crystal & space group & functional & result \\
\hline
Si17C18 & Cm & r²SCAN & cell volume V 1428 Å³; number of formula units Z 4 \\
hexagonal potassium chromium selenide (K$_3$CrSe$_3$) & #193 & GGA-PBE & cell volume V 447.0 Å³; number of atoms in the cell 14 \\
Na4HgBi2 & R-3m & optB88-vdW & cell volume V (hexagonal axes) 747.4 Å³; number of formula units Z 3 \\
RbNa2CuS2 & I4/mmm & HSE & cell volume V 329.1 Å³; number of formula units Z 2 \\
triclinic Rb$_6$Er$_8$O$_{12}$(O$_2$)$_3$ & #2 & r2SCAN0 & cell volume V (Z = 2) 1091 Å³ \\
trigonal Ir-In compound Ir$_2$In$_3$ & #164 & r2SCAN+SOC & cell volume V 97.25 Å³; number of atoms in the cell 5 \\
trigonal SnPb$_2$Si$_3$Ge$_6$ & #157 & GGA-PBEsol & cell volume V 306.9 Å³; number of formula units Z 1 \\
TaWS4 & Pmmn & r2SCAN+rVV10 & cell volume V 223.9 Å³; number of atoms in the cell 12; volume per atom 18.66 Å³ \\
monoclinic iridium cobalt silicide (IrCoSi$_2$) & #4 & r²SCAN & cell volume V 95.98 Å³; number of formula units Z 2; volume per atom 12.00 Å³ \\
Ba2AlSnTe5 & Cmc21 & r2SCAN+rVV10 & cell volume V (36 atoms) 1268 Å³ \\
orthorhombic ordered Ga$_{0.75}$Al$_{0.25}$As & #38 & GFN1-xTB (tight binding) & cell volume V 374.6 Å³; number of atoms in the cell 16 \\
trigonal MgTlAsCl$_6$ & #149 & r²SCAN & cell volume V (9 atoms) 260.2 Å³ \\
orthorhombic lanthanum aluminum selenide (LaAlSe$_2$) & #31 & mBEEF & cell volume V (Z = 2) 196.2 Å³; volume per atom 24.52 Å³ \\
monoclinic magnesium nickel vanadium oxide (Mg$_{12}$Ni$_{23}$VO$_{36}$) & #8 & r2SCAN+U & cell volume V 1326 Å³; number of formula units Z 2 \\
orthorhombic potassium copper chromium sulfide (KCuCrS$_3$) & #63 & r²SCAN & cell volume V (24 atoms) 478.8 Å³ \\
InGa3N3As & Cm & GGA-PBEsol & cell volume V 234.3 Å³; number of formula units Z 2; volume per atom 14.64 Å³ \\
cubic K-Pt-Sn compound K$_3$Pt$_4$Sn$_4$ & #217 & r²SCAN & cell volume V 560.8 Å³; number of atoms in the cell 22; volume per atom 25.49 Å³ \\
rhombohedral gallium scandium aluminum oxide (GaScAl$_2$O$_6$) & #146 & GGA-PBEsol & cell volume V (hexagonal axes, 30 atoms) 284.3 Å³ \\
LaPdO3 & #62 & r2SCAN+rVV10 & cell volume V 257.6 Å³; number of formula units Z 4 \\
rhombohedral La-Ir compound LaIr$_3$ & #166 & SCAN & cell volume V (hexagonal axes) 653.8 Å³; number of atoms in the cell 36; volume per atom 18.16 Å³ \\
monoclinic Co-Pd-Ni compound Co$_6$PdNi & #6 & PET-OMat-S (machine-learned potential) & cell volume V 91.96 Å³; number of formula units Z 1; volume per atom 11.50 Å³ \\
rhombohedral BaSn$_4$AsTe$_4$ & #166 & r²SCAN & cell volume V (hexagonal axes) 974.4 Å³; number of formula units Z 3; volume per atom 32.48 Å³ \\
cubic ordered Mg$_{0.5}$Zn$_{0.5}$Rh & #225 & GGA-PBEsol & cell volume V 220.6 Å³; number of atoms in the cell 16 \\
trigonal AlSiS$_3$ & #162 & HISS & cell volume V (10 atoms) 189.7 Å³; volume per atom 18.97 Å³ \\
trigonal magnesium cadmium zinc telluride (MgCdZnTe$_3$) & #156 & LDA & cell volume V (Z = 2) 374.9 Å³ \\
monoclinic yttrium nickel carbide (YNi$_2$C$_2$) & #8 & r²SCAN & cell volume V (40 atoms) 473.2 Å³ \\
vysotskite (PdS) & #84 & revTPSS & cell volume V (16 atoms) 275.4 Å³; volume per atom 17.21 Å³ \\
triclinic C$_{12}$H$_{12}$FN$_5$O$_3$ & #2 & r2SCAN+rVV10 & cell volume V 596.0 Å³; number of formula units Z 2 \\
Sr2Cu2ZrSe5 & C2/m & r2SCAN+rVV10 & cell volume V (Z = 2) 460.0 Å³; volume per atom 23.00 Å³ \\
PbCd2CoF8 & P2/m & r2SCAN+U & cell volume V (Z = 1) 160.6 Å³ \\
AuCd-type MoIr & - & r²SCAN & cell volume V 58.92 Å³; number of atoms in the cell 4 \\
tetragonal MgBe$_4$SSe$_4$ & #119 & r²SCAN & cell volume V (Z = 2) 363.9 Å³ \\